Computed values

[r2SCAN+U] Mg30FeAlO32 (P4/mmm): single-crystal elastic constant C11 = 307 GPa, single-crystal elastic constant C12 = 98.4 GPa, single-crystal elastic constant C13 = 97.3 GPa, single-crystal elastic constant C33 = 307 GPa, single-crystal elastic constant C44 = 142 GPa, single-crystal elastic constant C66 = 153 GPa
[r2SCAN+U] CoMnFeO4 (P4122): NV (300 K) = 3.4e+19 cm^-3, energy offset ΔE to the next same-spin valence band = 0.44 eV, absolute VBM↑–VBM↓ separation = 1.44 eV
[r²SCAN] triclinic AgAu₃Zn (P1̄): mean net atomic charge of Ag from Bader analysis = 0.22 e, mean net atomic charge of Au from Bader analysis = -0.29 e, mean net atomic charge of Zn from Bader analysis = 0.66 e
[optB88-vdW] hexagonal Zr₃Ti₃Sn₂Si (P6̄2m): calculated electronic band gap = 0.00 eV
[r²SCAN] monoclinic Ti₃S₅ (C2/c): mean atomic volume = 18.2 Å³ per atom
[r²SCAN] triclinic Ru₄O₃F₉ (P1), 99Ru nuclear gamma resonance (NGR) spectrum: ⟨δ⟩ relative to Ru metal = -0.51 mm/s
[r²SCAN] Ba2IrAuZn6 (Fm-3m) (remark: metallic, and in good metals electrons carry most of the heat): B/G = 2.36, longitudinal wave velocity = 3.77 km s⁻¹, transverse elastic wave velocity vt = 1.96 km s⁻¹, average sound velocity = 2.19 km s⁻¹, Debye temperature = 228 K, minimum lattice contribution to the thermal conductivity = 0.52 W/(m·K)
[r²SCAN] NpCu2Ge2 (I4/mmm): copper electric field gradient (Vzz) = -1.36 ×10²¹ V/m², asymmetry parameter η of the Cu EFG tensor = 0.10, unsigned quadrupole coupling constant (QCC) of Cu = 7.21 MHz, maximum copper nuclear quadrupole resonance (NQR) frequency = 3.61 MHz, germanium electric field gradient (Vzz) = 7.78 ×10²¹ V/m², asymmetry parameter η of the Ge EFG tensor = 0.00